crystal & space group & case & method & remark & result \\
\hline
Mg3Fe8Cd & R3m & - & DFT (r2SCAN) & - & density 6.01 g/cm³; energy above competing phases 195 meV/atom; cohesive energy 3.46 eV/atom; states at Fermi level 0.75 per eV per atom \\
Nb10Ge6C & P-31m & - & DFT (r2SCAN) & - & electrons per atom (filled shells, C 2p) 3.2; band centre from the Fermi level (filled shells, C 2p) -4.48 eV \\
Mg2Ti3O8 & P63mc, no. 186 & H interstitial (H_{i}) & hybrid DFT (HSE06) & further charges may be stable & transition level above valence band (+1/0) 3.91 eV; transition level below conduction band (+1/0) 0.48 eV \\
EuHg2 & P6/mmm, no. 191 & - & DFT (r2SCAN) & - & states at the Fermi level per eV per atom of its element (Eu 5d) 0.82; states at the Fermi level per eV per atom of its element (Eu 4f) 0.49; states at the Fermi level per eV per atom of its element (Hg 5d) 0.011 \\
β-Al0.75Ga1.25O3/β-Ga2O3 interface grown on β-Al1.25In0.5Ga0.25O3(010) & - & - & a dielectric-dependent hybrid with spin–orbit coupling & this method failed a lab check: barrier for holes & hole barrier from the first layer into the second 0.0218 eV \\
Mo2Ir & Cmcm & on the lattice of Fe2Ir & DFT-PBEsol & - & density of states within about 0.2 eV of the Fermi level 0.685 states/eV per atom \\
Zr3AuZn2 & P4/mmm, no. 123 & - & DFT (r2SCAN) & - & states at the Fermi level per eV per atom of its element (Zr 4d) 1.10; states at the Fermi level per eV per atom of its element (Au 5d) 0.24; states at the Fermi level per eV per atom of its element (Zn 3d) 0.010 \\
Ca2Ni4GeSi3 & P-4m2, no. 115 & - & DFT (r2SCAN) & - & plasma frequency 5.02 eV; rms Fermi velocity 5.57 ×10⁵ m/s; resistivity times mean free path 11.2 ×10⁻¹⁶ Ω m²; lowest plasma frequency 3.68 eV; highest plasma frequency 5.56 eV; resistivity times mean free path along best axis 8.66 ×10⁻¹⁶ Ω m² \\
C14H17IO3 & P-1, no. 2 & - & r2SCAN+rVV10 & - & distance to the next valence band 0.01 eV \\
Ba8As4Br3Cl & R-3m, no. 166 & - & r2SCAN+rVV10 shifted to the HSE06 gap & - & theoretical onset above band gap 0.03 eV; onset of direct absorption at 10 per μm 2.45 eV; direct absorption at 589 nm 7.3 per μm; efficiency of an ideal solar cell 0.5 μm thick by direct absorption 27.1 % \\
Tl2Nb6VCl18 & R-3, no. 148 & - & r2SCAN+U shifted to the HSE06 gap & - & refractive index at long wavelengths 2.66; electronic permittivity 7.06; refractive index at 589 nm 2.13; birefringence at long wavelengths 0.040; birefringence at 589 nm 0.075; onset of direct absorption at 1 per μm 1.37 eV \\
sapphire (Al2O3) & - & Ge–Si defect pair (Ge_{Al}–Si_{Al}) & PBE0 & - & binding energy (positive if they attract) (Ge_Al(+1) + Si_Al(+1) → Ge_Al–Si_Al(+2)) -0.42 eV; binding energy (positive if they attract) (Ge_Al(-1) + Si_Al(+1) → Ge_Al–Si_Al(0)) 0.57 eV; binding energy (positive if they attract) (Ge_Al(-1) + Si_Al(-1) → Ge_Al–Si_Al(-2)) 1.33 eV \\
La3SbPO & P21/m, no. 11 & - & r2SCAN+rVV10 & - & theoretical band gap with spin-orbit coupling 0.00 eV \\
I-42d CuInSe2(101) on I-42d AgAlSe2(101) & - & - & r2SCAN+rVV10 & not checked against measurements & valence offset (film less substrate) 0.90 eV; conduction offset (film less substrate) -0.86 eV \\
BeAl2Te2Se2 & P1 & - & DFT (r2SCAN) & doubtful & electron effective mass 0.45 electron masses \\
C4H16Cd2O15S & C2/c, no. 15 & - & r2SCAN+rVV10 & - & electrons per atom (filled shells, Cd 4d) 10; band centre from the valence band top (filled shells, Cd 4d) -5.61 eV; electrons per atom (filled shells, H 1s) 0.4; band centre from the valence band top (filled shells, H 1s) -6.00 eV; electrons per atom (filled shells, C 2p) 2.2; band centre from the valence band top (filled shells, C 2p) -5.02 eV \\
cubic Sc2O3 & Ia-3, no. 206 & Mg–Mg defect pair (Mg_{Sc}–Mg_{Sc}) & hybrid DFT (HSE06) & - & binding energy (positive if they attract) (Fermi level at mid-gap) -0.35 eV; binding energy (positive if they attract) (Fermi level at the conduction band's bottom) -0.35 eV; binding energy (positive if they attract) (between neutral defects) 0.98 eV \\
C20H15BrN2OS & P-1, no. 2 & - & r2SCAN+rVV10 & - & mean Bader basin volume (C) 10.6 Å³; mean Bader basin volume (H) 6.4 Å³; mean Bader basin volume (O) 17.0 Å³; mean Bader basin volume (N) 11.9 Å³; mean Bader basin volume (S) 30.2 Å³; mean Bader basin volume (Br) 34.9 Å³ \\
Co2MnSi & P4/mmm & - & DFT-PBEsol & - & plasma energy (carriers by spin, majority) 3.7 eV; states at Fermi level (carriers by spin, majority) 0.33 per eV per atom; electron phonon coupling lambda (carriers by spin, majority) 0.24; transport electron phonon coupling (carriers by spin, majority) 0.26 \\
MgCdZn4Se6 & Pmm2 & - & PET-OMat-S+D3(BJ) (machine-learned potential) & - & bulk modulus 57 GPa \\
AgNCO & P21/m & - & G0W0+BSE & - & binding energy of the lowest direct exciton 0.736 eV; refractive index at 589 nm with excitons 2.000 \\
CaGa2As2 & P63/mmc, no. 194 & - & DFT (r2SCAN) & - & mean phonon frequency (Ca) 167 cm-1; mean phonon frequency (Ga) 161 cm-1; mean phonon frequency (As) 161 cm-1 \\
LiCaOCl & P63mc, no. 186 & - & DFT (r2SCAN) & - & theoretical band gap 4.9 eV \\
Ti3Mn3GeSi2 & P-6, no. 174 & - & DFT (r2SCAN) & - & magnetic moment 0.8 μB per atom \\
LaYMg6 & R-3m & - & DFT (r2SCAN) & - & states at the Fermi level per eV per atom of its element (La 5d) 1.15; states at the Fermi level per eV per atom of its element (La 4f) 0.11; states at the Fermi level per eV per atom of its element (Y 4d) 0.98 \\
orthorhombic MnNiGe & Pnma, no. 62 & neutral Mn vacancy (V_{Mn}) & DFT (r2SCAN) & - & change of the net moment by a vacancy -2.51 μB \\
MgFe3(PO4)3 & P1, no. 1 & - & r2SCAN+U & - & nearest neighbours (P–O) 1.52 Å; nearest neighbours (Fe–O) 1.83 Å; nearest neighbours (Mg–O) 1.97 Å \\
ScPdAs & P63mc, no. 186 & - & DFT (r2SCAN) & - & colour CIELAB (L*) 74; colour CIELAB (a*) 0.00; colour CIELAB (b*) -2; colour CIELAB (C*) 2 \\
Cd2HfZrN4 & P2/m & - & HISS+SOC & - & theoretical band gap 3.3 eV \\
pyroxene-type BiGaO3 & - & - & DFT (r2SCAN) & - & elastic constant (C44) 51.0 GPa; elastic constant (C55) 30.6 GPa; elastic constant (C66) 59.3 GPa \\
Zr2CrN & R-3m, no. 166 & - & hybrid DFT (HSE06) & - & lowest optical phonon at the zone centre (negative if imaginary) 93.60 cm⁻¹ \\
Sr2Au4AgSn3 & P-4m2, no. 115 & +2% biaxial (001) strain at constant perpendicular cell length & hybrid DFT (HSE06) & - & density of states within about 0.2 eV of the Fermi level 0.310 states/eV per atom; energy relative to the unstrained cell 7.820 meV/atom; mean in-plane stress, positive in tension 2.428 GPa \\